Computed values

HfTiMo$_6$ (space group Cmmm)
functional: PBEsol
volume of the unit cell: 252.2 Å³
number of formula units Z: 2
volume per atom: 15.76 Å³

lithium aluminum telluride (space group P3m1)
functional: vdW-DF3-opt1
cell volume V (4 atoms): 104.9 Å³
volume per atom: 26.23 Å³

ordered Hf$_{0.5}$Ti$_{0.5}$O$_2$ (space group I$\bar{4}$m2)
functional: RPBE
unit cell volume (12 atoms): 160.0 Å³
volume per atom: 13.34 Å³

Mo$_4$Cu$_3$ (space group Fmmm)
functional: r2SCAN
volume of the unit cell (Z = 4): 389.6 Å³

NiPdSi (space group P$\bar{6}$2m)
functional: HSEsol
unit-cell volume (9 atoms): 110.4 Å³

NaLiAgSb (space group F-43m)
functional: PBEsol
cell volume V: 312.2 Å³
number of formula units Z: 4
volume per atom: 19.51 Å³

YHBrI (space group P6$_3$mc)
functional: rVV10
unit cell volume: 196.8 Å³
number of formula units Z: 2

ThMn$_2$Al$_5$ (space group Immm)
functional: r2SCAN
unit cell volume (Z = 2): 286.2 Å³